DFT results

Compound; Space group; Functional; Result
InGaAl2Sb4; P-4m2; r²SCAN; "unit cell volume 243.9 Å³; number of formula units Z 1"
B2 AuMg; -; GGA-PBE; "unit cell volume 36.14 Å³; number of formula units Z 1; volume per atom 18.07 Å³"